Computed values

Crystal; Symmetry; Case; Functional; Remark; Result
PbSe3; P-421m, No. 113; (221)-oriented surface; r2SCAN+rVV10; may be polar; E_surf 0.43 J m-2
VNb2Ta2N5; P3m1, No. 156; -; HSE; -; near-Fermi-level density of states (DOS, window half-width ≈ 0.2 eV) 0.032 states/eV per atom
TiPuBa2O6; Fm-3m, No. 225; -; HSE; -; computed energy band gap 3.43 eV
Ba2GeSbAs; P21/m, No. 11; -; r2SCAN+rVV10; -; "stiffness matrix element C11 25.0 GPa; stiffness matrix element C12 21.3 GPa; stiffness matrix element C13 17.3 GPa; stiffness matrix element C22 47.4 GPa; stiffness matrix element C23 32.8 GPa; stiffness matrix element C33 52.6 GPa"